Computed values

Hg₂BiBr (P3m1, trigonal) / PBEsol+D3(BJ) / volume of the unit cell 120.9 Å³ / number of atoms in the cell 4
TaWMo₂N₄ (P3m1, trigonal) / PET-OMat-S (machine-learned potential) / volume of the unit cell 164.8 Å³ / number of atoms in the cell 16 / volume per atom 10.30 Å³
Rb₃Cr₂O₂F₇ (C2/c, monoclinic) / PBE+U / volume of the unit cell 969.4 Å³ / number of formula units Z 4
GeBi4Te7 (P-3m1) / rev-vdW-DF2 / volume of the unit cell (12 atoms) 400.2 Å³ / volume per atom 33.35 Å³
Ru₁₂AlSi₃ (P4/mmm, tetragonal) / HSE12 / volume of the unit cell (Z = 1) 209.1 Å³
TaPd₂ (Immm, orthorhombic) / OFR2 / volume of the unit cell 91.94 Å³ / number of atoms in the cell 6
In₄Bi₃Sb (P4̄3m, cubic) / r2SCAN / volume of the unit cell (Z = 1) 301.6 Å³
ScFeCoP₂ (I4̄m2, tetragonal) / r2SCAN / volume of the unit cell 124.9 Å³ / number of formula units Z 2
VCuGa₂ (P4/mmm, tetragonal) / PBEsol / volume of the unit cell 52.65 Å³ / number of formula units Z 1
Sn2HgZnS4 (Cm) / HSE06 / volume of the unit cell 394.8 Å³ / number of formula units Z 2
CsKLi₂Te₂ (P4mm, tetragonal) / PBEsol / volume of the unit cell 192.6 Å³ / number of atoms in the cell 6
MoNi₃ (R3̄m, rhombohedral) / EAM (force field) / volume of the unit cell (hexagonal axes, 12 atoms) 149.0 Å³
C₄H₄N₈ (P2₁/c, monoclinic) / SevenNet-l3i5+D3(BJ) (machine-learned potential) (remark: doubtful: it relaxed to a cell whose proportions differ from the given one's by over 8%) / volume of the unit cell 320.7 Å³ / number of atoms in the cell 32
A15 V₃Co / r2SCAN / volume of the unit cell (Z = 2) 98.32 Å³ / volume per atom 12.29 Å³
IrRhZnIn (P4̄3m, cubic) / PBEsol / volume of the unit cell (Z = 4) 236.8 Å³
La₇Ga₁₆WO₃₆ (Cm, monoclinic) / r2SCAN / volume of the unit cell 1531 Å³ / number of formula units Z 2
Ag7Pt2 (I4/mmm) / EAM (force field) / volume of the unit cell 292.3 Å³ / number of atoms in the cell 18
Pb₃ZrTi₂O₉ (Cmmm, orthorhombic) / revPBE / volume of the unit cell 406.0 Å³ / number of formula units Z 2
Li4FeNbW2O12 (P1) / r²SCAN+U / volume of the unit cell 204.8 Å³ / number of formula units Z 1 / volume per atom 10.24 Å³
GeAs2Te4 (R3m) / r²SCAN+rVV10 / volume of the unit cell (hexagonal axes, Z = 3) 583.0 Å³
cinnabar-type HgSe (P3221) / HSE06+D3 / volume of the unit cell 149.9 Å³ / number of formula units Z 3 / volume per atom 24.99 Å³
Ru₃SiGe₄ (P3m1, trigonal) / PBEsol / volume of the unit cell 139.9 Å³ / number of atoms in the cell 8 / volume per atom 17.48 Å³
C₁₀H₁₆CuIN₄S₂ (C2/c, monoclinic) / r²SCAN+rVV10 / volume of the unit cell 1508 Å³ / number of atoms in the cell 136
monoclinic RbTaO3 (C2/m) / r2SCAN / volume of the unit cell (40 atoms) 667.2 Å³ / volume per atom 16.68 Å³
ReCoIr6 (P4/nmm) / r2SCAN / volume of the unit cell (Z = 2) 222.9 Å³
LiCuNb₂S₄ (R3̄m, rhombohedral) / r2SCAN / volume of the unit cell (hexagonal axes, 24 atoms) 406.8 Å³
Sr₄Se₃ (R3̄m, rhombohedral) / PBEsol / volume of the unit cell (hexagonal axes) 702.7 Å³ / number of formula units Z 3
RbCuFe(PO₄)₂ (P2₁/c, monoclinic) / r²SCAN+U / volume of the unit cell (Z = 4) 664.6 Å³
CS2 (C2/c) / HSE06+D3(BJ) / volume of the unit cell (12 atoms) 316.1 Å³
InBN₂ (R3m, rhombohedral) / PBE / volume of the unit cell (hexagonal axes) 129.2 Å³ / number of formula units Z 3
TaMoCSi (R3m) / PBEsol / volume of the unit cell (hexagonal axes, Z = 3) 159.8 Å³
half-Heusler ScPdSb / LDA / volume of the unit cell (12 atoms) 243.5 Å³ / volume per atom 20.29 Å³